Calculated properties

When orthorhombic Sr2Ni4GeP3 (Amm2) is calculated with PBEsol+DMFT, the Sommerfeld constant is 14.04 mJ/(mol K²).
When orthorhombic Mg6RhPt5 (Cmmm) is calculated with r²SCAN, the ΔE_hull is 8 meV atom⁻¹, the cohesive energy of the solid is 4.52 eV/atom, the total DOS at the Fermi energy is 0.23 per eV per atom, the bare Sommerfeld coefficient is 6.4 mJ/(mol K²), the mass per unit volume is 11.09 g/cm3 and the DFT+SOC formation energy is -0.813 eV/atom.
We ran r²SCAN+U+rVV10 on orthorhombic Tl2MnF5·H2O (Cmcm) and found that its molar heat capacity at constant volume at 50 K is 76 J/(mol K), its molar heat capacity at constant volume at 100 K is 129 J/(mol K), its molar heat capacity at constant volume at 200 K is 185 J/(mol K), its molar heat capacity at constant volume at 298 K is 211 J/(mol K), its molar heat capacity at constant volume at 600 K is 241 J/(mol K) and its molar heat capacity at constant volume at 1000 K is 253 J/(mol K).
We ran PBEsol+DMFT on trigonal Cu5Ni7 (P3m1) and found that its Sommerfeld constant is 135.8 mJ/(mol K²).